First-principles data

rVV10 predicts that ZrNb2Se4Te2 (space group P3m1) has a conventional cell volume (Z = 1) of 228.0 Å³.

PBEsol predicts that SrAl (space group Cmcm, no. 63) has a conventional cell volume of 260.1 Å³ and a number of formula units Z of 4.

PBEsol gives K4Br3Cl (space group Imm2, no. 44) a conventional cell volume of 673.6 Å³, a number of formula units Z of 2 and a volume per atom of 42.10 Å³.

PBEsol gives TiW2Nb3C3 (space group R3, no. 146) a conventional cell volume (hexagonal axes, Z = 3) of 352.2 Å³.

r2SCAN predicts that Hf4Mn3Ir (space group Pmmm, no. 47) has a conventional cell volume of 128.8 Å³ and a number of atoms in the cell of 8.

PBEsol gives ordered In0.125Al0.875N (space group P3m1, no. 156) a conventional cell volume (16 atoms) of 176.7 Å³.

r2SCAN gives Y3Au2Ga (space group P4/mmm, no. 123) a conventional cell volume (Z = 1) of 137.9 Å³ and a volume per atom of 22.98 Å³.

r2SCAN gives Lu10Mn13C18 (space group I-43m, no. 217) a conventional cell volume of 992.2 Å³, a number of atoms in the cell of 82 and a volume per atom of 12.10 Å³.